First-principles data

Calculations on p-type transport in BaAgBi [#194] with r2SCAN + SOC (remark: The undoped crystal's own electrons and holes change the coefficient by 10 μV/K or more up to 10¹⁹ per cm³ at 300 K, up to 10¹⁹ at 600 K and up to 10²⁰ at 900 K, and the second set's often at heavier doping and lower temperature too. Those values, of which some even have their sign reversed, hang on the overlap, and on giving electrons and holes the same relaxation time. r2SCAN can close a real gap) yield a maximum S²σ/τ at 300 K of 2.3 ×10¹⁰ W/(m K² s), a maximum S²σ/τ at 600 K of 5.0 ×10¹⁰ W/(m K² s) and a maximum S²σ/τ at 900 K of 9.4 ×10¹⁰ W/(m K² s). With r²SCAN, we obtain for CrZr2S4 [#12] an elastic constant C46 of -14.7 GPa. Calculations on a (201)-oriented surface of melilite-type Ba2MgSi2O7 with r²SCAN yield a surface energy of 1.05 J/m2. With r2SCAN + SOC, we obtain for holes in LaPdScTe3 [P21/m] (remark: The undoped crystal's own electrons and holes change the coefficient by 10 μV/K or more up to 10²⁰ per cm³ at 300 K, up to 10²⁰ at 600 K and up to 10²⁰ at 900 K, and the second set's often at heavier doping and lower temperature too. Those values, of which some even have their sign reversed, hang on the overlap, and on giving electrons and holes the same relaxation time. r2SCAN can close a real gap. HSE06 gives these bands no gap) a thermoelectric power at 300 K and a carrier density of 1e+18 cm⁻³ of -2 μV K⁻¹, a thermoelectric power at 300 K and a carrier density of 1e+19 cm⁻³ of 0 μV K⁻¹, a thermoelectric power at 300 K and a carrier density of 1e+20 cm⁻³ of 18 μV K⁻¹ and a thermoelectric power at 300 K and a carrier density of 1e+21 cm⁻³ of -1 μV K⁻¹. Calculations on ZnNiCoF6 [#163] with r2SCAN+U yield a Ni NQCC (absolute value) of 0.596 MHz, a highest nuclear quadrupole resonance frequency of nickel of 0.298 MHz, a principal component of the electric field gradient at the cobalt site of 9.77 ×10²¹ V/m², an EFG asymmetry parameter η at the Co site of 0.00, a Co NQCC (absolute value) of 99.2 MHz and a highest nuclear quadrupole resonance frequency of cobalt of 21.3 MHz. With r²SCAN, we obtain for Na4SnSi2Se6 [#5] a ⟨q_Bader⟩(Na) of 0.86 e, a ⟨q_Bader⟩(Sn) of 0.97 e, a ⟨q_Bader⟩(Si) of 1.68 e and a ⟨q_Bader⟩(Se) of -1.29 e. Calculations on LiAc2IrO6 [P21/c] with r²SCAN yield a saturation magnetization of 0.18 T and a spin polarization at EF of -100 %. Calculations on FeNbTe2 [Pmna] with r2SCAN+rVV10 yield a saturation magnetization of 0.26 T and a spin polarization at EF of -16 %. With r²SCAN, we obtain for Sr4Pt2Au [#166] an elastic constant C11 of 63.6 GPa, an elastic constant C12 of 30.3 GPa, an elastic constant C13 of 32.9 GPa, an elastic constant C33 of 57.6 GPa, an elastic constant C44 of 23.1 GPa and an elastic constant C14 of 6.8 GPa. Calculations on SrMgAgAu2 [#119] with r²SCAN yield a N(EF) including spin-orbit coupling of 0.35 per eV per atom. Calculations on BaSrTe2 [R-3m] with r2SCAN+rVV10 yield a Ba-projected mean phonon frequency of 84 cm-1, a Sr-projected mean phonon frequency of 103 cm-1 and a Te-projected mean phonon frequency of 86 cm-1. With LDA, we obtain for 1T-SiTe2 [#164] a volume of 26.2 Å³ per atom. With HSE06, we obtain for Co_Zn in Cd2ZnTe3 [#9] a transition level ε(0/-1) measured from the VBM of 1.63 eV and a transition level ε(0/-1) measured down from the CBM of 0.13 eV. With TASK, we obtain for Mg6Se5S [#12] a calculated Eg,dir^TASK − Eg,fund^TASK of 0.14 eV. Calculations on C3H10Cu2N14 [#2] with HSE06 yield a calculated Eg^dir of 2.57 eV. With vdW-DF3-opt2, we obtain for Tl2Ge6S7 [#8] a volume of 22.1 Å³ per atom.